crystal & space group & theory & remark & formation energy [eV per atom] & experiment \\
\hline
orthorhombic Cs₃NaTe₄ & Immm, no. 71 & PET-OMAD-S (machine-learned potential) & - & -0.79 & - \\
Co3RhAl4 & Im-3m & RPA@PBEsol & doubtful: it includes the strain energy of another functional's geometry & -0.62 & - \\
rhombohedral Bi₃S₄ & R-3m, no. 166 & r²SCAN+D4 & - & -0.32 & - \\
Mn3Co3Ni2 & Immm & DFT-PBEsol & - & 0.05 & - \\
orthorhombic Ca₃Ni₂O₅ & Immm, no. 71 & r²SCAN-L & doubtful: it includes the strain energy of another functional's geometry & -2.30 & - \\
trigonal Pr₂O₂Se (praseodymium oxyselenide) & P-3m1, no. 164 & r²SCAN+rVV10 & - & -3.32 & - \\
hafnium tin carbide MAX phase & P6₃/mmc, no. 194 & DFT-r2SCAN & - & -0.83 & - \\
tetragonal Nb₅Te₄ & I4/m, no. 87 & DFT-r2SCAN & - & -0.46 & - \\
orthorhombic RbPO₂F₂ (rubidium difluorophosphate) & Pnma, no. 62 & DFT-r2SCAN & - & -2.71 & - \\
monoclinic CaFeSi₂O₆ & C2/c, no. 15 & r²SCAN0 & - & -2.98 & formation enthalpy -678.9 kcal/mol (hedenbergite) \\
tetragonal CdBeS₂ & I-42d, no. 122 & r²SCAN+rVV10 & - & -0.98 & - \\
orthorhombic Y₃GaS₆ & Cmc2₁, no. 36 & DFT-r2SCAN & - & -2.02 & - \\
tetragonal LaCuAsF & P4/nmm, no. 129 & DFT-r2SCAN & - & -2.16 & - \\
KBi2Cl8 & Cmmm & r²SCAN+rVV10 & - & -1.31 & - \\
monoclinic ZnCoF₅ & C2/c, no. 15 & r²SCAN+U & - & -2.30 & - \\
triclinic C₅₄H₅₈Ge₂ & P-1, no. 2 & PET-OMAD-S+D3(BJ) (machine-learned potential) & - & -0.03 & - \\